Simulation summary

## triclinic C₁₀H₁₄MgN₄O₈ (space group P-1, No. 2)
r2SCAN+D3(BJ) results
unit-cell volume (Z = 1): 337.5 Å³
volume per atom: 9.122 Å³

## rhombohedral CaTlInPbBr₆ (space group R3, No. 146)
r2SCAN results
unit-cell volume (hexagonal axes): 1109 Å³
number of formula units Z: 3

## trigonal Ag-Al compound AgAl₅ (space group P-3m1, No. 164)
PET-OMat-S (machine-learned potential) results
unit-cell volume: 99.64 Å³
number of atoms in the cell: 6
volume per atom: 16.61 Å³

## monoclinic cesium lanthanum aluminum arsenide (CsLaAl₂As₂) (space group Pm, No. 6)
PBE+D4 results
unit-cell volume: 203.7 Å³
number of formula units Z: 1